First-principles data

Formula & Space group & Theory & Result \\
\hline
PrOsPO & P4/nmm & r2SCAN & ε$_{1}$ at 633 nm 14; imaginary part of the dielectric constant at a wavelength of 633 nm 11 \\
NbCo$_{4}$Al & F$\bar{4}$3m & LDA & volume 11 Å³/atom \\